DFT results

| Compound | Space group | Theory | Result |
|---|---|---|---|
| Sr2PdTeO6 | C2/m | r²SCAN+D3(BJ) | formation energy -2.02 eV per atom |
| Ti5CrIr4 | P4/mmm | r²SCAN | mean Bader basin volume (Ti) 9.3 Å³; mean Bader basin volume (Cr) 16.0 Å³; mean Bader basin volume (Ir) 21.1 Å³ |
| Hf4Ni3Pt | Pmm2 | r²SCAN | shear modulus 43.6 GPa; Young's modulus 121 GPa; Poisson ratio 0.38; density 13.5 g/cm³; hydrostatic bulk modulus 168 GPa; universal anisotropy index 5.3 |
| Sc3Ti3Ru2Al4 | I4/mmm | HSE06 | volume 16.6 Å³ per atom |
| Rb2UNp2Te6 | C2/m | r²SCAN+rVV10 | formation energy -1.29 eV per atom |
| NaCl·2H2O | P21/c | r²SCAN+rVV10 | isochoric specific heat at 298 K 1.30 J/(g K) |
| TlPbPS4 | P21/m | r²SCAN+rVV10 | theoretical least direct gap 2.33 eV; theoretical band gap with spin-orbit coupling 2.07 eV |
| Mg4LiAg2 | R-3m | SevenNet-0 (machine-learned potential) | volume 20.7 Å³ per atom |